First-principles data

Task: estimate the r²SCAN result for IrBa2O4 (I4/mmm).
Answer: unit cell volume 214.7 Å³ and number of formula units Z 2

Q: What does r²SCAN give for Cu2Mg3S4 (R-3m)?
A: The unit-cell volume (hexagonal axes, 27 atoms) is 441.5 Å³.